Simulation summary

Cu₂CdSiO₄ (space group Pmn2₁) by SevenNet-0 (machine-learned potential) -> unit cell volume (Z = 2) 199.1 Å³
Ga(SeH)Se (space group Cc) by r²SCAN -> unit cell volume (16 atoms) 354.4 Å³
Cd₃Al₂GaAs₃Se₃ (space group Cm) by HSE12 -> unit cell volume (24 atoms) 607.6 Å³, volume per atom 25.32 Å³
Ni3Sn-type LaAl₃ (space group P6₃/mmc) by HSEsol -> unit cell volume (Z = 2) 174.2 Å³
rutile MoO₂ (space group P4₂/mnm) by PET-OMat-S (machine-learned potential) -> unit cell volume (6 atoms) 71.89 Å³
ScInSe₂ (space group R-3m) by MACE-MPA-0 (machine-learned potential) -> unit cell volume (hexagonal axes, 12 atoms) 310.6 Å³
NaBi (space group P6₃/mmc) by r²SCAN -> unit cell volume (Z = 2) 121.4 Å³
Rb₂O (space group R-3m) by SevenNet-0 (machine-learned potential) -> unit cell volume (hexagonal axes) 603.0 Å³, number of formula units Z 6, volume per atom 33.50 Å³